Formula  Space group  System  Theory  Remark  Result
SrLaGa3O7  Cmm2  300 K  r2SCAN meta-GGA  -  cubic-to-harmonic force ratio in percent at classical thermal displacements 17; percentage share of four-phonon interactions in the scattering of heat-conducting phonons 25; coherences' conductivity κC as a percentage of total lattice thermal conductivity 38
Co2Fe2VO6(PO4)  C2  -  r2SCAN+U  -  density ρ 4.24 g/cc; decomposition energy ΔEd (compound minus competing phases) 32 meV/atom
MoO3-II  P21/m  vacancy on the oxygen sublattice, at (0.6, 0.25, 0.18) on a 2e lattice site  r2SCAN+rVV10 with HSE06 band edges  further charges may be stable  zero-phonon energy for hole capture at a centre of charge +1 2.04 eV; mean phonon energy Eph for capture of a hole by the +1 charge state 90 meV
K4Pa3NpO12  Im-3m  -  r2SCAN meta-GGA  -  maximum integrated spin magnetization within an atomic sphere 1.84 μB
half-Heusler TbPtSb  -  -  r2SCAN meta-GGA  -  phonon cut-off frequency ν_max 175 cm^-1; highest longitudinal-optic mode frequency at the Brillouin zone centre 155 cm^-1; average phonon frequency 116 cm^-1; Debye temperature from the first moment of the phonon density of states 223 K; largest frequency gap in the phonon band structure 0 cm^-1; zero-point energy 21.6 meV/atom
alpha-Bi2O2(SeO3)  Aem2  -  r2SCAN+rVV10  -  density ρ 7.61 g/cc; decomposition energy ΔEd (compound minus competing phases) -52 meV/atom; cohesive energy Ec 4.01 eV/atom
Hf6RuSb2  P-62m  -  r2SCAN meta-GGA  -  modulus of elasticity in shear 66.4 GPa; elastic modulus (E) 171 GPa; Poisson's ratio (μ) 0.29; density ρ 12.5 g/cc; B 133 GPa; universal anisotropy index A^U 0.27
Hf3Ti7Ga3Sb3  P-62m  -  r2SCAN+rVV10  -  density ρ 8.25 g/cc; decomposition energy ΔEd (compound minus competing phases) 46 meV/atom; cohesive energy Ec 5.07 eV/atom; Fermi-level density of states 0.50 per eV per atom